- Li4RhOsO6 in C2: DFT (r2SCAN) magnetic moment 0.00 μB/formula unit
- BaAl(BO3)F2 in P-62c: DFT (r2SCAN) net magnetic moment per f.u. 0.00 μ_B
- Ba3LaBC25F5 in P3: DFT (r2SCAN) magnetic moment per formula unit 0.00 μB
- rhombohedral LaOF in R-3m: hybrid DFT (HSE06) magnetic moment per formula unit 0.00 μB
- CoPtH6 in R-3: DFT (PBEsol) (remark: another spin order may be lower) total spin moment 0.88 μB per formula unit
- Na2Hf2CBi2 in I4/mmm: DFT-LDA total spin moment per formula unit 0.00 μB
- Ca3IrO6 in Fm-3m: DFT (PBEsol) (remark: another spin order may be lower) total spin moment 1.27 μB/formula unit
- BaLaGe2 in Pmmn: DFT (r2SCAN) total spin moment 0.46 μB/formula unit
- TaRe2B in Pnma: DFT (r2SCAN) total spin moment 0.00 μB per formula unit
- Cs2Pt3USe6 in Fmmm: r²SCAN+rVV10 net moment per formula unit 2.00 μB
- wurtzite-derived Zn3WN4: hybrid DFT (HSE06) net moment per formula unit 0.00 μB
- ZnHfN2 in P63mc: r²SCAN+rVV10 magnetic moment per formula unit 0.00 μB
- Ta3CrC4 in R-3m: DFT (r2SCAN) (remark: the magnetic order is undecided) magnetic moment per formula unit 2.37 μB
- MnFe2Co2Ni7 in Pmmm: DFT (PBE) (remark: another spin order may be lower) total spin moment per formula unit 16.17 μB
- Li2HfBr6 in R-3: r²SCAN+rVV10 total spin moment 0.00 μB/formula unit
- Bi3FeNi2S8 in R-3m: DFT (PBE) (remark: doubtful; another spin order may be lower) magnetic moment 1.18 μB/formula unit
- AcZnPO in P4/nmm: DFT (r2SCAN) total spin moment per formula unit 0.00 μB
- Nb6C5 in Pmmm: DFT (r2SCAN) total magnetic moment per formula unit 0.00 μB
- InCdTiCl6 in P312: r²SCAN+rVV10 (remark: another spin order may be lower) net magnetic moment 1.00 μB/formula unit
- CsCr3O8 in Pnma: r²SCAN+U magnetic moment 0.00 μB per formula unit
- Al3BN4 in Cm: r²SCAN+rVV10 magnetic moment per formula unit 0.00 μB
- Nb2Cr2C3 in C2/m: DFT (PBEsol) net moment per formula unit 0.00 μB
- CrFe2AuN in P4/mmm: LAK (remark: another spin order may be lower) magnetic moment 9.61 μB/formula unit
- CoPd4Ni2Cu in P4mm: hybrid DFT (HSE06) (remark: doubtful: the cell isn't fully relaxed; another spin order may be lower) net magnetic moment per f.u. 5.55 μ_B